Compound  Symmetry  System  Method  Remark  Result
chalcopyrite BeGeN₂  -  Ge-on-N antisite (Ge_N)  r²SCAN with HSE06 band edges  -  zero-phonon line energy E_ZPL for capture of a hole by the defect with charge -1 2.99 eV; Franck-Condon shift dFC for capture of a hole by a center of charge -1 0.59 eV; mean energy of the phonons coupled to hole capture by a centre of charge -1 92 meV; lower bound to the Huang-Rhys S factor for hole capture at a centre in charge state -1 6.3; classical barrier ΔEb for non-radiative hole capture in the -1 charge state 2.46 eV; PL peak position for radiative hole capture by the -1 charge state 2.40 eV
α-V2O5  Pmmn  Mo on V's site  r²SCAN+rVV10 with HSE06 band edges  further charges may be stable  zero-phonon line energy E_ZPL for capture of a hole by the defect with charge 0 2.71 eV; Franck-Condon shift dFC for capture of a hole by a center of charge 0 0.49 eV; mean energy of the phonons coupled to hole capture by a centre of charge 0 89 meV; lower bound to the Huang-Rhys S factor for hole capture at a centre in charge state 0 5.5; classical barrier ΔEb for non-radiative hole capture in the 0 charge state 2.54 eV; PL peak position for radiative hole capture by the 0 charge state 2.23 eV
BiScO₄  Cmmm  Sn atom occupying a Bi lattice site (Sn_Bi)  r²SCAN with HSE06 band edges  further charges may be stable  ZPL of the conduction-band-to-defect transition (initial charge state 0) 1.12 eV; lattice relaxation energy for electron capture by the 0 charge state 0.77 eV; avg. phonon energy (e⁻ capture at q = 0) 49 meV; lower bound on the Huang–Rhys factor S for electron capture in charge state 0 15.7; configuration-coordinate crossing-point barrier for electron capture by the 0 charge state 0.04 eV
Ag₃NbSe₂S₂  Cmm2  H interstitial (Hᵢ)  r²SCAN+rVV10 with HSE06 band edges  -  ZPL of the conduction-band-to-defect transition (initial charge state +1) 1.23 eV; lattice relaxation energy for electron capture by the +1 charge state 0.20 eV; avg. phonon energy (e⁻ capture at q = +1) 75 meV; configuration-coordinate crossing-point barrier for electron capture by the +1 charge state 1.30 eV; Eem (radiative e⁻ capture, initial charge +1) 1.03 eV; luminescence band width at room temperature for capture of an electron by the defect with charge +1 0.31 eV